When HoScS₃ (space group Pnma, #62) (temp. 600 K) is calculated with r2SCAN meta-GGA, the 50% thermal conductivity accumulation frequency is 51 cm^-1 and the 90% thermal conductivity accumulation frequency is 256 cm^-1.

We ran r²SCAN+rVV10 on Sn₄SbSe₃ (space group I4/mmm, #139) and found that its shear modulus is 24.5 GPa, its Young's modulus (Y) is 64.0 GPa, its Poisson's ratio is 0.31, its density ρ is 6.36 g/cm^3, its bulk modulus under hydrostatic loading is 55.4 GPa and its universal anisotropy index (5G_V/GR + KV/KR − 6) is 2.0.

When PtPdSi₂ (space group P4/mmm, #123) is calculated with AM05 (remark: doubtful: it includes the strain energy of another functional's geometry), the ΔHf is -0.37 eV atom⁻¹.

We ran r2SCAN meta-GGA on VMn₂Co₅ (space group I4/mmm, #139) and found that its shear modulus is 106 GPa, its Young's modulus (Y) is 262 GPa, its Poisson's ratio is 0.24, its density ρ is 8.01 g/cm^3, its bulk modulus under hydrostatic loading is 165 GPa and its universal anisotropy index (5G_V/GR + KV/KR − 6) is 0.45.